Simulation summary

Calculations on TaSm3O4Br6(10-10) (space group P63/m) with r2SCAN+rVV10 (remark: 4f levels left out) yield a surface semilocal ionisation energy of 7.86 eV and a surface semilocal electron affinity of 4.73 eV. With r2SCAN+U, we obtain for MnInO3 (space group P-1) an elastic constant (C44) of 67.1 GPa, an elastic constant (C55) of 84.1 GPa, an elastic constant (C66) of 79.1 GPa, an elastic constant (C14) of -1.2 GPa, an elastic constant (C15) of -8.9 GPa and an elastic constant (C16) of 26.1 GPa. With r²SCAN, we obtain for Be2Na4K2O5 (space group P42/mnm) (for T = 600 K) a median free path (heat carriers) of 10 nm, a median speed (heat carriers) of 3.2 km/s and a median lifetime (heat carriers) of 2.6 ps. Calculations on Fe3Cr (space group Cmmm) with r²SCAN yield a field gradient Vzz (Cr) of -0.78 ×10²¹ V/m², a field gradient's asymmetry (Cr) of 0.34, a quadrupole coupling size (Cr) of 2.84 MHz and a highest NQR line (Cr) of 1.45 MHz. With r2SCAN+rVV10, we obtain for C18H18AuN6NaO2S6 (space group P-1) a nearest neighbours (C–H) of 1.08 Å, a nearest neighbours (C–O) of 1.23 Å, a nearest neighbours (C–N) of 1.34 Å, a nearest neighbours (C–C) of 1.38 Å, a nearest neighbours (N–S) of 1.61 Å and a nearest neighbours (C–S) of 1.75 Å. With HSE, we obtain for C4H6O3 (space group P21/c) a calculated least direct gap of 6.36 eV and a calculated band gap with spin-orbit coupling of 6.28 eV. With HSE06 with spin–orbit coupling, we obtain for positive charge carriers (holes) in rooseveltite (bismuth(III) arsenate) a highest power factor over relaxation time (300 K) of 18 ×10¹⁰ W/(m K² s), a highest power factor over relaxation time (600 K) of 21 ×10¹⁰ W/(m K² s) and a highest power factor over relaxation time (900 K) of 22 ×10¹⁰ W/(m K² s). With r²SCAN, we obtain for PbMgHg2F8 (space group P2/m) a volume of 14.5 Å³/atom. With r²SCAN, we obtain for Na2Hg(HF2)F4 (space group Pnnm) an electrons per atom (filled shells, Hg 5d) of 9.5, a band centre from the valence band top (filled shells, Hg 5d) of -5.30 eV, an electrons per atom (filled shells, H 1s) of 0.3, a band centre from the valence band top (filled shells, H 1s) of -5.80 eV, an electrons per atom (filled shells, F 2p) of 5.7 and a band centre from the valence band top (filled shells, F 2p) of -2.19 eV. With r2SCAN+U+rVV10, we obtain for VSn2NaCl8 (space group P2/m) a field gradient Vzz (V) of -6.52 ×10²¹ V/m², a field gradient's asymmetry (V) of 0.66, a quadrupole coupling size (V) of 8.19 MHz and a highest NQR line (V) of 1.67 MHz. Calculations on an orthorhombic CaSO4 (100)/trigonal Te (10-10) junction with r2SCAN+rVV10 yield a work of separation of 0.27 J/m², a shortest distance across of 3.40 Å and an interface dipole of 0.43 eV. With HSE, we obtain for Sn3Bi2Se6 (space group R-3m) a formation energy of -0.39 eV/atom.